Computed values

| compound | symmetry | method | result |
|---|---|---|---|
| HfS (hafnium monosulfide) | No. 109 | HISS | unit cell volume 135.2 Å³; number of formula units Z 4 |
| SnIn2Pt6Sb | No. 187 | r2SCAN meta-GGA | volume of the conventional unit cell 191.2 Å³; number of atoms in the cell 10 |
| Ga2AsP | No. 11 | GFN1-xTB (tight binding) | volume of the unit cell 391.2 Å³; number of formula units Z 4 |
| InAg5Ca | No. 119 | PET-OMAD-S (machine-learned potential) | unit cell volume (14 atoms) 273.2 Å³; volume per atom 19.51 Å³ |
| SnPd9Mg2 | No. 123 | r2SCAN meta-GGA | volume of the unit cell 185.8 Å³; number of formula units Z 1 |
| Al3Co | No. 123 | DFT (PBE) | conventional cell volume (Z = 1) 56.83 Å³ |
| VW2B4 | No. 71 | SOGGA | unit cell volume 128.3 Å³; number of atoms in the cell 14; volume per atom 9.165 Å³ |
| Mg4Sc4O3 | No. 216 | r2SCAN+rVV10 | volume of the unit cell 854.5 Å³; number of atoms in the cell 44; volume per atom 19.42 Å³ |
| CdZn7S5Se3 | P3m1 | DFT (PBEsol) | cell volume 337.5 Å³; number of atoms in the cell 16 |
| SnCs2H5F | No. 107 | DFT-LDA | cell volume (Z = 2) 319.3 Å³; volume per atom 17.74 Å³ |
| CuO (copper monoxide) | No. 15 | r2SCAN+U | unit cell volume 232.8 Å³; number of atoms in the cell 24; volume per atom 9.700 Å³ |
| MoW3O12 | No. 99 | DFT (PBE) | cell volume 229.8 Å³; number of formula units Z 1; volume per atom 14.36 Å³ |